Computed values

- InGeTe2 (space group R-3m): vdW-DF2 cell volume V (hexagonal axes, 12 atoms) 401.4 Å³
- tetragonal Ce₄US₅ (space group I4/m, no. 87): r²SCAN cell volume V 479.6 Å³, number of formula units Z 2
- orthorhombic KAgCrO₄ (space group Imma, no. 74): r2SCAN+U cell volume V 438.5 Å³, number of formula units Z 4
- tetragonal Fe₇Co₅PtNi (space group P4mm, no. 99): r²SCAN cell volume V (14 atoms) 164.8 Å³, volume per atom 11.77 Å³
- orthorhombic AgHg₂BSe₂S₂ (space group Pmn2₁, no. 31): BEEF-vdW cell volume V (16 atoms) 381.1 Å³
- trigonal Ga₄PAsSb₂ (space group P3m1, no. 156): r²SCAN cell volume V (8 atoms) 201.0 Å³, volume per atom 25.13 Å³
- tetragonal MnIrPt (space group P4mm, no. 99): r²SCAN cell volume V 86.70 Å³, number of formula units Z 2
- trigonal La₆Co₂Ni (space group P3̄1m, no. 162): HISS cell volume V (Z = 1) 294.3 Å³
- monoclinic ordered Zr₀.₅Ti₀.₅Se₂ (space group P2₁/m, no. 11): MACE-MPA-0 (machine-learned potential) cell volume V (12 atoms) 270.2 Å³
- rhombohedral Rb₂SrCr₂O₈ (space group R3̄m, no. 166): r²SCAN cell volume V (hexagonal axes) 621.7 Å³, number of atoms in the cell 39, volume per atom 15.94 Å³
- 3R-CaSi2 (space group R-3m): rev-vdW-DF2 cell volume V (hexagonal axes) 199.5 Å³, number of formula units Z 3
- Sc3As2 (space group R-3m): r²SCAN cell volume V (hexagonal axes) 342.3 Å³, number of formula units Z 3, volume per atom 22.82 Å³
- monoclinic V₂Mn₂O₅F₇ (space group C2, no. 5): PBE+U cell volume V (Z = 2) 408.6 Å³, volume per atom 12.77 Å³
- tetragonal MgMoPt₆ (space group P4/mmm, no. 123): EAM (force field) cell volume V 124.3 Å³, number of atoms in the cell 8
- tetragonal NbAs (niobium arsenide) (space group I4₁md, no. 109): r2SCAN+rVV10 cell volume V 139.8 Å³, number of formula units Z 4
- orthorhombic Hf₄GaC₂ (space group Cmcm, no. 63): r²SCAN cell volume V 439.3 Å³, number of atoms in the cell 28, volume per atom 15.69 Å³
- monoclinic Rh₃VAs₄ (space group Pm, no. 6): GGA-PBEsol cell volume V (8 atoms) 121.3 Å³
- rock-salt HfN (space group Fm-3m): optB88-vdW cell volume V (Z = 4) 93.11 Å³
- Ca6SeTe3S2 (space group C2): r2SCAN+D3(BJ)-ATM cell volume V (24 atoms) 666.4 Å³, volume per atom 27.77 Å³
- CdHg2S2Se (space group R3m): r2SCAN-L cell volume V (hexagonal axes, Z = 3) 496.4 Å³
- cubic Ba₄Cu₄Sn₁₉ (space group I4̄3m, no. 217): r2SCAN+rVV10 cell volume V (54 atoms) 1592 Å³
- rhombohedral Li₈SnO₆ (octalithium stannate) (space group R3̄, no. 148): GGA-PBEsol cell volume V (hexagonal axes, Z = 3) 393.9 Å³
- Zn2CoNi (space group C2/m): r²SCAN cell volume V 95.16 Å³, number of atoms in the cell 8, volume per atom 11.90 Å³
- AlInO2Cl2 (space group Pmm2): DFT-LDA cell volume V 98.01 Å³, number of formula units Z 1